* AlGaO3 (R-3): PBE+D3(BJ) cell volume V (hexagonal axes) 281.6 Å³, number of formula units Z 6